With r²SCAN+rVV10, we obtain for glassy Zn₂₇.₃Al₉.₅W₄.₃Mg₂.₂O₅₆.₇ (remark: a learned potential made the glass) a vibrational entropy at 300 K of 2.48 k_B per atom and a zero-point energy of 69.0 meV/atom.
Calculations on Ti3InN in Pm-3m with PBEsol+DMFT yield an electronic heat capacity coefficient γ of 13.940 mJ/(mol K²).
With r²SCAN+U, we obtain for triclinic EuNpO₈P₂ in P-1 an energy above hull of 0.0 meV/atom, a states at Fermi level of 0.81 per eV per atom, an unenhanced Sommerfeld coefficient of 22.8 mJ/(mol K²), a density of 6.57 g/cm³ and a states at Fermi level with spin-orbit coupling of 0.82 per eV per atom.
With r2SCAN, we obtain for tetragonal Al₆CoLa in P4/mmm an energy above hull of 59 meV/atom, a cohesive energy of 4.15 eV/atom, a states at Fermi level of 0.39 per eV per atom, an unenhanced Sommerfeld coefficient of 7.44 mJ/(mol K²) and a density of 4.03 g/cm³.
With r²SCAN+rVV10, we obtain for Li2C2N8·2H2O in P-1 a vibrational entropy (50 K) of 16 J/(mol K), a vibrational entropy (100 K) of 54 J/(mol K), a vibrational entropy (200 K) of 133 J/(mol K), a vibrational entropy (298 K) of 205 J/(mol K), a vibrational entropy (600 K) of 389 J/(mol K) and a vibrational entropy (1000 K) of 567 J/(mol K).
With r2SCAN, we obtain for cubic CCu₃Nb₃ in Fd-3m an energy above hull of 41 meV/atom, a cohesive energy of 5.73 eV/atom, a states at Fermi level of 0.50 per eV per atom, an unenhanced Sommerfeld coefficient of 8.26 mJ/(mol K²) and a density of 8.36 g/cm³.
With r2SCAN, we obtain for orthorhombic Cu₂Mn₂Pd₇ in Imm2 an energy above hull of 95 meV/atom, a cohesive energy of 4.11 eV/atom, a states at Fermi level of 0.31 per eV per atom, an unenhanced Sommerfeld coefficient of 8.1 mJ/(mol K²) and a density of 10.12 g/cm³.
Calculations on orthorhombic Pt₂W in Cmcm with r2SCAN yield an energy above hull of 5 meV/atom, a cohesive energy of 6.79 eV/atom, a states at Fermi level of 0.38 per eV per atom, an unenhanced Sommerfeld coefficient of 2.67 mJ/(mol K²), a density of 20.89 g/cm³ and a formation energy with spin-orbit coupling of -0.315 eV/atom.
With r²SCAN+rVV10, we obtain for trigonal I₆SnTh in P-31c an isochoric heat capacity (50 K) of 140.0 J/(mol K), an isochoric heat capacity (100 K) of 179.2 J/(mol K), an isochoric heat capacity (200 K) of 193.6 J/(mol K), an isochoric heat capacity (298 K) of 196.8 J/(mol K), an isochoric heat capacity (600 K) of 199.2 J/(mol K) and an isochoric heat capacity (1000 K) of 199.2 J/(mol K).
Calculations on ScAl4Bi4 in P21/m with a learned potential, harmonic, on a structure that the potential relaxed and DFT didn't yield a ratio of the lowest phonon gap's upper edge to its lower (1 if there is no gap) by a learned potential of 1, a zero-point energy by a learned potential of 29.4 meV per atom and a vibrational entropy at 298 K by a learned potential of 351.9 J/(mol K).
Calculations on trigonal Hf₃N₂Zr in P-3m1 with r2SCAN yield an energy above hull of 8 meV/atom, a cohesive energy of 7.08 eV/atom, a states at Fermi level of 0.72 per eV per atom, an unenhanced Sommerfeld coefficient of 10.14 mJ/(mol K²), a density of 11.53 g/cm³ and a formation energy with spin-orbit coupling of -1.360 eV/atom.
Calculations on triclinic Ag₅BaS₄ in P-1 with r²SCAN+rVV10 yield an energy above hull of 122 meV/atom, a cohesive energy of 3.52 eV/atom, a states at Fermi level of 0.44 per eV per atom, an unenhanced Sommerfeld coefficient of 10.5 mJ/(mol K²) and a density of 5.37 g/cm³.